First-principles data

Compound	Symmetry	Case	Functional	Remark	Result
triclinic ZrHfSi4	P-1	-	HSE06	-	density of states N(E) averaged over approximately EF ± 0.4 eV 0.237 states/eV per atom; largest normal-mode wavenumber at the simulation cell's Brillouin-zone center 450.2 cm⁻¹; mixing enthalpy with respect to Cmcm HfSi2 and Cmcm ZrSi2 -0.639 meV/atom
tetragonal ZnMgSc4	P4/mmm	-	r2SCAN	-	net magnetization 0.0 μB per atom
fluorite-type Al2Pt	Fm-3m	-2.4% [001] uniaxial strain	PBEsol	-	lowest q = 0 optical phonon frequency ν_opt (minus sign if imaginary) 239.1 cm⁻¹
tetragonal CoFeZrSi2	I-4m2	-	r2SCAN	-	Re εr at 633 nm wavelength 1.8; dielectric loss factor ε″ at 633 nm wavelength 15
tetragonal NpSbTe	P4/nmm	neutral vacant neptunium site (Va_Np), supercell size: 24 atoms	HISS	doubtful	total spin magnetic moment of the cell 26.08 μ_B
trigonal Zn2MgO3	P-3m1	-	LDA	doubtful: it includes the strain energy of another functional's geometry	ΔEf -2.1 eV per atom
triclinic Cr2Li2O7	P-1	-	r2SCAN+rVV10	-	incompressibility 35 GPa
tetragonal Ga2Mo2Ti	P4/mbm	-	r2SCAN	-	magnitude of CQ(Mo) 2.11 MHz; highest ν_NQR(Mo) 0.633 MHz; principal component of the electric field gradient at the gallium site -0.86 ×10²¹ V/m²; gallium electric field gradient (EFG) asymmetry parameter 0.77; magnitude of CQ(Ga) 3.56 MHz; highest ν_NQR(Ga) 1.95 MHz
trigonal SnAg6Sr2	P-3m1	-	r2SCAN	-	DOS at EF with SOC 0.39 per eV per atom
monoclinic Be2ZnTe3	Cc	(33-1)-oriented surface	r2SCAN+rVV10	-	surface energy per unit area 0.5 J m⁻²
hexagonal Ti4AlN3	P6_3/mmc	-	r2SCAN	-	net magnetization 0.0 μB per atom
rhombohedral Nb4BiRbO12	R3	-	r2SCAN	-	volume per atom 14 Å^3/atom